DFT results

Within rev-vdW-DF2, rock-salt yttrium monoselenide (Fm-3m, no. 225) is found to have a volume of the conventional unit cell of 189.7 Å³ and a number of atoms in the cell of 8. tetragonal NbHfPb2O6 (P4/mmm, no. 123) was studied in DFT-PBE, where its conventional cell volume equals 139.8 Å³ and its number of formula units Z equals 1. rhombohedral KSbSe2 (R-3m, no. 166) was studied in DFT-r2SCAN, where its unit-cell volume (hexagonal axes) equals 352.3 Å³ and its number of atoms in the cell equals 12. Within DFT-r2SCAN, orthorhombic SiS2 (Ibam) is found to have a cell volume (12 atoms) of 318.6 Å³. tetragonal Ag3Ir4W (I4/mmm, no. 139) was studied in r²SCAN+rVV10, where its unit cell volume (Z = 2) equals 243.7 Å³. TaRh2 (Pnma) was studied in DFT-PBEsol (remark: doubtful: it relaxed to a cell whose proportions differ from the given one's by over 8%), where its volume of the conventional unit cell equals 177.1 Å³ and its number of atoms in the cell equals 12. tetragonal AlKAs2 (P42/ncm, no. 138) was studied in r²SCAN+rVV10, where its cell volume V equals 435.2 Å³ and its number of atoms in the cell equals 16. Si2COS (Cc) was studied in DFT-PBEsol, where its cell volume equals 313.3 Å³ and its number of formula units Z equals 4. Within DFT-PBEsol, orthorhombic disilicon dinitride oxide (Si2N2O) (Imm2, no. 44) is found to have a volume of the conventional unit cell of 120.9 Å³ and a number of formula units Z of 2. Within MACE-MPA-0 (machine-learned potential), hexagonal PdCo (P-6m2, no. 187) is found to have a volume of the conventional unit cell of 26.89 Å³ and a number of atoms in the cell of 2. hexagonal Ta3ScO6 (P6322, no. 182) was studied in DFT-r2SCAN, where its volume of the conventional unit cell equals 236.2 Å³, its number of atoms in the cell equals 20 and its volume per atom equals 11.81 Å³. trigonal Ta4Fr2O11 (P-3m1, no. 164) was studied in DFT-r2SCAN, where its unit cell volume equals 254.7 Å³ and its number of formula units Z equals 1.